Calculated properties

DFT (r2SCAN) predicts that La3ScO6 (Cmc2_1, orthorhombic) (for T = 600 K) has a force from third-order IFCs as % of that from second-order IFCs at classical thermal displacements of 22, a four-phonon share of heat-carrying phonon scattering in per cent of 14 and an off-diagonal contribution to lattice thermal conductivity in percent of 37.